PBEsol with the coupling to phonons, with spin-orbit coupling gives BaLa3Bi4 (space group Pm-3m) an electronic specific heat coefficient γ including spin-orbit coupling of 11.71 mJ/(mol K²).